Simulation summary

HSE gives the Mg self-interstitial (Mg_i) in MgTe2O5 (space group Pbcn) (remark: further charges may be stable) a charge-state transition level (2+/0) referenced to the VBM of 2.05 eV and a charge-state transition level (2+/0) under the CBM of 1.32 eV.
r2SCAN+rVV10 with HSE06 band edges predicts that a C-for-P substitution (C_P) in ordered InAs0.25P0.75 (space group Amm2) (Wyck. 4d, x/a = 0, y/b = 0.25, z/c = 0.62) has a charge-state transition level (0/1-) referenced to the VBM of 0.02 eV and a charge-state transition level (0/1-) under the CBM of 1.08 eV.
r2SCAN+rVV10 with HSE06 band edges predicts that a Pr-for-As substitution (Pr_As) in orpiment (As2S3) (space group P21/c) (atomic position 4e: 0.1, 0.31, 0.23) (remark: further charges may be stable; 4f levels left out) has a charge-state transition level (2+/0) referenced to the VBM of 0.73 eV, a charge-state transition level (2+/0) under the CBM of 1.99 eV, a charge-state transition level (0/1-) referenced to the VBM of 2.27 eV and a charge-state transition level (0/1-) under the CBM of 0.45 eV.
HSE predicts that the Zn–Zn complex (Zn_In–Zn_In) in cubic In2O3 (remark: the host may rearrange around Zn_In–Zn_In(+2); the host may rearrange around Zn_In–Zn_In(+1)) has a charge-state transition level (2+/1+) referenced to the VBM of 0.17 eV and a charge-state transition level (2+/1+) under the CBM of 2.43 eV.
r2SCAN+rVV10 with HSE06 band edges gives a Ba-for-Rb substitution (Ba_Rb) in Rb2(OH)Br (space group P21/m) (atomic position 2e: 0.22, 0.25, 0.96) (remark: further charges may be stable) a charge-state transition level (1+/0) referenced to the VBM of 4.87 eV and a charge-state transition level (1+/0) under the CBM of 0.18 eV.
HSE predicts that a Ba vacancy (V_Ba) in Ba2TmNbO6 (space group Fm-3m) (remark: 4f levels left out) has a charge-state transition level (0/2-) referenced to the VBM of 0.66 eV and a charge-state transition level (0/2-) under the CBM of 3.84 eV.
r2SCAN+rVV10 with HSE06 band edges gives a C-for-Sb substitution (C_Sb) in ordered Ga0.2Al0.8Sb (space group Imm2) (Wyck. 4d, x/a = 0, y/b = 0.3, z/c = 0.75) a charge-state transition level (0/1-) referenced to the VBM of 0.03 eV and a charge-state transition level (0/1-) under the CBM of 1.57 eV.
HSE predicts that a Ge-for-P substitution (Ge_P) in tetragonal CdP2 (site 8b, x/a = 0.19, y/b = 0.71, z/c = 0.43) has a charge-state transition level (1+/0) referenced to the VBM of 0.22 eV, a charge-state transition level (1+/0) under the CBM of 1.92 eV, a charge-state transition level (0/1-) referenced to the VBM of 0.76 eV and a charge-state transition level (0/1-) under the CBM of 1.38 eV.
HSE gives a Zn antisite on the Se site (Zn_Se) in ordered Mg0.5Zn0.5Se (space group Cm) (Wyckoff site 2a, x = 0.93, y = 0, z = 0.32) (remark: further charges may be stable) a charge-state transition level (2+/1+) referenced to the VBM of 1.59 eV, a charge-state transition level (2+/1+) under the CBM of 1.41 eV, a charge-state transition level (1+/0) referenced to the VBM of 1.73 eV, a charge-state transition level (1+/0) under the CBM of 1.27 eV, a charge-state transition level (0/1-) referenced to the VBM of 2.78 eV and a charge-state transition level (0/1-) under the CBM of 0.22 eV.
HSE predicts that a Zn-for-In substitution (Zn_In) in YMgInS4 (space group Imma) has a charge-state transition level (1+/1-) referenced to the VBM of 0.55 eV and a charge-state transition level (1+/1-) under the CBM of 1.17 eV.
r2SCAN with HSE06 band edges gives S vacancy in Ag2Al2Se3S (space group C2) a charge-state transition level (2+/0) referenced to the VBM of 0.73 eV, a charge-state transition level (2+/0) under the CBM of 1.77 eV, a charge-state transition level (0/1-) referenced to the VBM of 2.23 eV and a charge-state transition level (0/1-) under the CBM of 0.27 eV.
r²SCAN gives the Si–H complex (Si_Hf–H_i) in ordered Hf0.5Zr0.5O2 (space group Pc) (ordered arrangement of the alloy atoms) a charge-state transition level (1+/1-) referenced to the VBM of 2.81 eV.
r2SCAN with HSE06 band edges predicts that a N-for-Se substitution (N_Se) in wurtzite BeSe has a charge-state transition level (0/1-) referenced to the VBM of 0.19 eV and a charge-state transition level (0/1-) under the CBM of 3.93 eV.
HSE gives the N–Se complex (N_Si–Se_Si) in diamond cubic Si (space group Fd-3m) a charge-state transition level (1+/0) referenced to the VBM of 1.06 eV and a charge-state transition level (1+/0) under the CBM of 0.08 eV.
DD-RSH-CAM predicts that an As antisite on the Cd site (As_Cd) in chalcopyrite CdGeAs2 (space group I-42d) has a charge-state transition level (1+/0) referenced to the VBM of 0.59 eV and a charge-state transition level (1+/0) under the CBM of 0.00 eV.
DD-RSH-CAM gives a F-for-O substitution (F_O) in rock-salt CaO (space group Fm-3m) (remark: further charges may be stable) a charge-state transition level (1+/0) referenced to the VBM of 7.02 eV and a charge-state transition level (1+/0) under the CBM of 0.04 eV.
DD-RSH-CAM predicts that H in an interstitial position (H_i) in BaZrO3 (space group I4/mcm) has a charge-state transition level (1+/1-) referenced to the VBM of 4.83 eV and a charge-state transition level (1+/1-) under the CBM of 0.99 eV.
r2SCAN with HSE06 band edges gives a N-for-O substitution (N_O) in BaZn3Sn4O12 (space group Im-3) a charge-state transition level (0/1-) referenced to the VBM of 2.14 eV and a charge-state transition level (0/1-) under the CBM of 0.82 eV.
HSE gives H in an interstitial position (H_i) in scheelite-type SrWO4 a charge-state transition level (1+/0) referenced to the VBM of 4.23 eV, a charge-state transition level (1+/0) under the CBM of 1.82 eV, a charge-state transition level (0/1-) referenced to the VBM of 4.38 eV and a charge-state transition level (0/1-) under the CBM of 1.67 eV.
r2SCAN with HSE06 band edges predicts that a Ga antisite on the N site (Ga_N) in cubic GaN (remark: further charges may be stable) has a charge-state transition level (2+/1+) referenced to the VBM of 1.32 eV, a charge-state transition level (2+/1+) under the CBM of 1.68 eV, a charge-state transition level (1+/0) referenced to the VBM of 2.12 eV, a charge-state transition level (1+/0) under the CBM of 0.89 eV, a charge-state transition level (0/1-) referenced to the VBM of 2.71 eV and a charge-state transition level (0/1-) under the CBM of 0.29 eV.
r2SCAN with HSE06 band edges gives a Se vacancy (V_Se) in La4Si2O7Se3 (space group I41/amd) (Wyckoff site 4a, x = 0, y = 0.75, z = 0.12) (remark: further charges may be stable) a charge-state transition level (2+/1+) referenced to the VBM of 2.01 eV, a charge-state transition level (2+/1+) under the CBM of 1.32 eV, a charge-state transition level (1+/0) referenced to the VBM of 2.80 eV and a charge-state transition level (1+/0) under the CBM of 0.53 eV.
HSE predicts that an Ir vacancy (V_Ir) in IrPS (space group P213) (remark: further charges may be stable) has a charge-state transition level (3+/2+) referenced to the VBM of 0.54 eV, a charge-state transition level (3+/2+) under the CBM of 2.17 eV, a charge-state transition level (2+/1+) referenced to the VBM of 0.67 eV, a charge-state transition level (2+/1+) under the CBM of 2.04 eV, a charge-state transition level (1+/0) referenced to the VBM of 0.83 eV and a charge-state transition level (1+/0) under the CBM of 1.89 eV.
r2SCAN with HSE06 band edges predicts that a Ga antisite on the Sn site (Ga_Sn) in langasite-type La3Ga5SnO14 (remark: By its imaginary polar vibration the perfect crystal would distort at 0 K, and these numbers are for the undistorted form) has a charge-state transition level (0/1-) referenced to the VBM of 1.33 eV and a charge-state transition level (0/1-) under the CBM of 3.85 eV.
HSE predicts that a Zr-for-La substitution (Zr_La) in LaBiCu2O2Se2 (space group P4mm) has a charge-state transition level (1+/0) referenced to the VBM of 1.01 eV and a charge-state transition level (1+/0) under the CBM of 0.00 eV.